Simulation summary

## PbRe<sub>2</sub>O<sub>6</sub> [R-3m, #166]
r2SCAN results
energy above hull: 12 meV/atom
cohesive energy: 5.51 eV/atom
states at Fermi level: 0.26 per eV per atom
unenhanced Sommerfeld coefficient: 5.58 mJ/(mol K²)
density: 9.56 g/cm³
formation energy with spin-orbit coupling: -1.592 eV/atom

## HfZrRuRh [F-43m, #216]
r2SCAN results
energy above hull: 74 meV/atom
cohesive energy: 6.74 eV/atom
states at Fermi level: 0.77 per eV per atom
unenhanced Sommerfeld coefficient: 7.28 mJ/(mol K²)
density: 11.41 g/cm³
formation energy with spin-orbit coupling: -0.798 eV/atom

## La<sub>2</sub>Pd<sub>5</sub>Sn<sub>2</sub> [P4/mmm, #123]
r2SCAN results
energy above hull: 79 meV/atom
cohesive energy: 4.66 eV/atom
states at Fermi level: 0.47 per eV per atom
unenhanced Sommerfeld coefficient: 10.08 mJ/(mol K²)
density: 9.09 g/cm³
formation energy with spin-orbit coupling: -0.779 eV/atom

## WMoRhIr [Pmmm, #47]
r2SCAN results
energy above hull: 20 meV/atom
cohesive energy: 6.79 eV/atom
states at Fermi level: 0.43 per eV per atom
unenhanced Sommerfeld coefficient: 4.04 mJ/(mol K²)
density: 16.25 g/cm³
formation energy with spin-orbit coupling: -0.244 eV/atom

## SrCaAg<sub>3</sub> [Cmcm, #63]
r2SCAN results
energy above hull: 13 meV/atom
cohesive energy: 2.78 eV/atom
states at Fermi level: 0.47 per eV per atom
unenhanced Sommerfeld coefficient: 5.60 mJ/(mol K²)
density: 5.60 g/cm³

## MoNiPt<sub>4</sub> [P2/c, #13]
r2SCAN results
energy above hull: 85 meV/atom
cohesive energy: 5.67 eV/atom
states at Fermi level: 0.66 per eV per atom
unenhanced Sommerfeld coefficient: 9.30 mJ/(mol K²)
density: 17.63 g/cm³
formation energy with spin-orbit coupling: -0.159 eV/atom

## BaFe2IrO6(O2) [C2/m]
r2SCAN+U results
energy above hull: 153 meV/atom
states at Fermi level: 0.07 per eV per atom
unenhanced Sommerfeld coefficient: 2.0 mJ/(mol K²)
density: 6.06 g/cm³
formation energy with spin-orbit coupling: -1.435 eV/atom

## Ti<sub>3</sub>Ni<sub>2</sub>Zn [P4/mmm, #123]
r2SCAN results
energy above hull: 53 meV/atom
cohesive energy: 4.44 eV/atom
states at Fermi level: 0.61 per eV per atom
unenhanced Sommerfeld coefficient: 8.64 mJ/(mol K²)
density: 6.39 g/cm³

## PuWB<sub>4</sub> [Pbam, #55]
r2SCAN results
energy above hull: 0.0 meV/atom
cohesive energy: 6.53 eV/atom
states at Fermi level: 0.39 per eV per atom
unenhanced Sommerfeld coefficient: 5.52 mJ/(mol K²)
density: 12.18 g/cm³
formation energy with spin-orbit coupling: -0.551 eV/atom

## MgGaSb [Pnma, #62]
r2SCAN results
energy above hull: 184 meV/atom
cohesive energy: 2.52 eV/atom
states at Fermi level: 0.07 per eV per atom
unenhanced Sommerfeld coefficient: 0.51 mJ/(mol K²)
density: 4.87 g/cm³
formation energy with spin-orbit coupling: -0.154 eV/atom

## HfRh<sub>5</sub>Ga<sub>4</sub> [P4/mmm, #123]
r2SCAN results
energy above hull: 51 meV/atom
cohesive energy: 5.27 eV/atom
states at Fermi level: 0.28 per eV per atom
unenhanced Sommerfeld coefficient: 6.7 mJ/(mol K²)
density: 11.35 g/cm³
formation energy with spin-orbit coupling: -0.776 eV/atom

## Ti<sub>3</sub>TaC<sub>2</sub>N<sub>2</sub> [R-3m, #166]
r2SCAN results
energy above hull: 20 meV/atom
cohesive energy: 7.26 eV/atom
states at Fermi level: 0.35 per eV per atom
unenhanced Sommerfeld coefficient: 6.64 mJ/(mol K²)
density: 7.76 g/cm³
formation energy with spin-orbit coupling: -1.407 eV/atom

## ScNiRhSi3 [I4/mmm]
r2SCAN results
energy above hull: 11 meV/atom
cohesive energy: 5.48 eV/atom
states at Fermi level: 0.34 per eV per atom
unenhanced Sommerfeld coefficient: 4.74 mJ/(mol K²)
density: 5.42 g/cm³

## Mn15SnO24 [R-3]
r2SCAN+U results
energy above hull: 10 meV/atom
states at Fermi level: 0.10 per eV per atom
unenhanced Sommerfeld coefficient: 9.2 mJ/(mol K²)
density: 5.09 g/cm³
formation energy with spin-orbit coupling: -2.011 eV/atom

## VPd<sub>5</sub>Cu<sub>2</sub> [Pbam, #55]
r2SCAN results
energy above hull: 28 meV/atom
cohesive energy: 4.29 eV/atom
states at Fermi level: 0.58 per eV per atom
unenhanced Sommerfeld coefficient: 10.96 mJ/(mol K²)
density: 10.54 g/cm³

## YSc3Mg3 [P63/m]
r2SCAN results
energy above hull: 64 meV/atom
cohesive energy: 3.04 eV/atom
states at Fermi level: 0.84 per eV per atom
unenhanced Sommerfeld coefficient: 13.79 mJ/(mol K²)
density: 2.80 g/cm³